First-principles data

trigonal Mg2SeI2 (#164) / rVV10 / unit-cell volume (Z = 1) 144.5 Å³
monoclinic Rb2AuCuTe2 (#12) / hybrid DFT (HSE06) / volume of the unit cell 488.1 Å³ / number of formula units Z 2
cubic Ti3In (#223) / DFT (r2SCAN) / volume of the unit cell 144.6 Å³ / number of formula units Z 2
bcc Fe (Im-3m) / revPBE / volume of the conventional unit cell (2 atoms) 23.17 Å³ / volume per atom 11.59 Å³
rhombohedral As2SSe2 (#166) / HSE06+D3 / volume of the unit cell (hexagonal axes, 15 atoms) 328.0 Å³
rhombohedral TiVSi (#160) / PET-OMat-S (machine-learned potential) / volume of the unit cell (hexagonal axes, Z = 12) 566.2 Å³
CuPt-type PtAg / EAM (force field) / unit cell volume (hexagonal axes) 91.87 Å³ / number of atoms in the cell 6 / volume per atom 15.31 Å³
Zr2Ag (Cmcm) / PET-OMAD-S (machine-learned potential) / cell volume V (Z = 4) 240.1 Å³